DFT results

## Zr2Ni2InBi [I-42d]
DFT (r2SCAN) results
electron eff. mass (ab plane): 0.64 m0
conduction-band effective mass along c: 0.61 m0

## C24H20FeN10O2 [P-1]
r2SCAN+rVV10 results
effective electron mass at 19° to the [1−1−1] direction: 5.6 m0
effective electron mass at 19° to the [110] direction: 17 m0
effective electron mass at 24° to the [101] direction: 27 m0

## DyBiBr6 [C2]
r2SCAN+rVV10 results
effective electron mass at 2° to the [101] direction: 1.1 m0
m_e*[010]: 3.1 m0
effective electron mass at 5° to the [10−1] direction: 4.9 m0

## Cu3(SeO3)2I2 [C2/m]
r2SCAN+rVV10 results
m_e*[010]: 0.66 m0
electron effective mass at 3° from c*: 2.1 m0
effective mass of electrons at an angle of 3° to the crystallographic a axis: 3.7 m0

## Dy3BeCrS7 [P63]
DFT (r2SCAN) results
electron eff. mass (ab plane): 9.2 m0
conduction-band effective mass along c: 1.4 m0

## SrTbCuSe3 [Cmcm]
DFT (r2SCAN) results
electron effective mass along the a axis: 0.34 m0
m_e*[010]: 0.96 m0
conduction-band effective mass along c: 1.0 m0

## SrRu2O6 [P-31m]
DFT (r2SCAN) results
electron eff. mass (ab plane): 12 m0
conduction-band effective mass along c: 2.8 m0

## Ba4PtTi2O10 [Cmce]
DFT (r2SCAN) results
electron effective mass along the a axis: 0.83 m0
conduction-band effective mass along c: 2.9 m0